At the PET-OMat-S (machine-learned potential) level, In3AlN3Sb [P3m1] shows a unit cell volume of 151.0 Å³, a number of formula units Z of 1 and a volume per atom of 18.88 Å³.
According to SevenNet-0+D3(BJ) (machine-learned potential), AlB3N2P2 [Cm] has a unit cell volume (16 atoms) of 185.2 Å³.